Computed values

crystal; space group; functional; result
Ti4CN3; Cmmm, No. 65; HSE06; unit-cell volume (Z = 2) 151.4 Å³
YRuGeSi2; Fmm2; r2SCAN+SOC; unit-cell volume (Z = 4) 351.5 Å³
CsSnSbBr6; P312, No. 149; PET-OMAD-S (machine-learned potential); unit-cell volume (Z = 1) 378.9 Å³
Ta4Ga2N; Pbam, No. 55; SevenNet-l3i5 (machine-learned potential); unit-cell volume (Z = 2) 222.9 Å³
Ge3Hf3N8; C2, No. 5; PET-OMat-S (machine-learned potential); unit-cell volume (Z = 2) 357.6 Å³
YMo2Al4; I4/mmm, No. 139; PBEsol; "unit-cell volume 237.2 Å³; number of formula units Z 2; volume per atom 16.94 Å³"
In2BPSb2; I-4m2, No. 119; PET-OMAD-S (machine-learned potential); unit-cell volume (12 atoms) 304.6 Å³
β-zirconium; -; PBE; "unit-cell volume 45.76 Å³; number of atoms in the cell 2"
VPtTe4; P2/m; PBE+D3(BJ); "unit-cell volume 147.3 Å³; number of atoms in the cell 6; volume per atom 24.55 Å³"
Gd7TiV7SiO32; Fmm2, No. 42; HSE06; unit-cell volume (192 atoms) 2548 Å³
SrTlO2Br; P21/m, No. 11; HSE06; "unit-cell volume (10 atoms) 249.8 Å³; volume per atom 24.98 Å³"
In3GaAs3P; R3m; PBEsol; "unit-cell volume (hexagonal axes) 627.3 Å³; number of formula units Z 3; volume per atom 26.14 Å³"
L12 NbRu3; -; r2SCAN; unit-cell volume (Z = 1) 58.04 Å³
Ca2SnS3O; Pmc21, No. 26; HSE06; "unit-cell volume (Z = 2) 285.4 Å³; volume per atom 20.39 Å³"
TaNbO5; P21/m, No. 11; CHGNet 0.3.0+D3(BJ) (machine-learned potential); unit-cell volume (Z = 2) 198.4 Å³
BiGaSn2O8; Immm; r2SCAN; unit-cell volume (Z = 2) 286.8 Å³